Crystal, Space group, Method, Lowest optical phonon frequency at Γ (imaginary shown as negative) [1/cm]
HfYN2, R-3m, PET-OMat-S (machine-learned potential), 131.9
Pd2Ag3Ti3, R-3m, EAM (force field), 76.31
TlKSi, P-6m2, PET-MAD-S 1.6 (machine-learned potential), 27.40
Hg4Se3Te, R3m, PET-OMat-S (machine-learned potential), 17.84